Simulation summary

AuCuBa4As2 (space group P4/mmm) by DFT-PBEsol (remark: doubtful: the gap is so narrow that the bands may be inverted) -> direction-averaged hole mass mh (harmonic mean) 0.165 m0
Ti3UBa4O12 (space group I4/mmm) by r2SCAN+U -> valence-band separation Ev1 − Ev2 within the VBM spin channel 1.66 eV